Calculations on NbTiFe in Imma, no. 74 with r2SCAN (remark: doubtful) yield a unit cell volume (Z = 4) of 183.2 Å³.
Calculations on InBr in Cmcm with PBE yield a volume of the unit cell of 273.7 Å³ and a number of formula units Z of 4.
With PET-OMat-S (machine-learned potential), we obtain for Co4HfZrSi4 in Cmmm a volume of the conventional unit cell of 269.1 Å³ and a number of formula units Z of 2.
Calculations on Nb4CN3 in Pm, no. 6 with MACE-MPA-0 (machine-learned potential) yield a unit cell volume of 96.50 Å³, a number of atoms in the cell of 8 and a volume per atom of 12.06 Å³.
Calculations on Cd2Zn2S3Te in R3m with r²SCAN+D4 yield a cell volume (hexagonal axes) of 580.3 Å³ and a number of formula units Z of 3.
With PBEsol, we obtain for CuAlSe2 in R-3m a cell volume (hexagonal axes) of 260.4 Å³, a number of formula units Z of 3 and a volume per atom of 21.70 Å³.
Calculations on Ga7P2As2Sb3 in I-4m2, no. 119 with PBEsol yield a volume of the conventional unit cell of 679.5 Å³, a number of atoms in the cell of 28 and a volume per atom of 24.27 Å³.
With PBEsol, we obtain for Fr2Ga2P2O in C2/m a volume of the unit cell of 351.3 Å³ and a number of formula units Z of 2.